First-principles data

Within r2SCAN, rhombohedral zinc silicon diarsenide (ZnSiAs$_2$) [#160] is found to have a unit cell volume (hexagonal axes) of 261.3 Å³, a number of atoms in the cell of 12 and a volume per atom of 21.78 Å³.
Zr2Ir2Ga [Immm] was studied in r2SCAN, where its unit cell volume (10 atoms) equals 180.3 Å³ and its volume per atom equals 18.03 Å³.
hexagonal close-packed aluminium was studied in PBE, where its unit cell volume equals 33.18 Å³ and its number of atoms in the cell equals 2.
Within PBE, rhombohedral AlAu$_3$Fe$_6$Tm [#167] is found to have a unit cell volume (hexagonal axes, 66 atoms) of 1108 Å³.
Within r²SCAN+rVV10, luzonite-type In3GaAs4 [P-43m] is found to have a unit cell volume of 213.1 Å³ and a number of formula units Z of 1.
Within MACE-MPA-0 (machine-learned potential), monoclinic Rb$_5$CsCl$_2$Br$_4$ [#12] is found to have a unit cell volume (24 atoms) of 1008 Å³.
hexagonal GaNbHfC [#187] was studied in HSEsol, where its unit cell volume (Z = 2) equals 118.8 Å³.
Within r²SCAN+D4, cubic Ag$_3$Ba$_4$Ge$_{20}$ [#223] is found to have a unit cell volume of 1294 Å³, a number of formula units Z of 2 and a volume per atom of 23.96 Å³.